BaBeSi2O6 in P21, no. 4 by r²SCAN → conventional cell volume (Z = 2) 242.2 Å³
LaNiZnGe in R3m, no. 160 by HSE → conventional cell volume (hexagonal axes, 12 atoms) 237.0 Å³
Zn2MoO4 in C2/c, no. 15 by r²SCAN → conventional cell volume 371.9 Å³, number of formula units Z 4, volume per atom 13.28 Å³
MgPd2O3 in C2/m, no. 12 by r²SCAN → conventional cell volume 265.5 Å³, number of formula units Z 4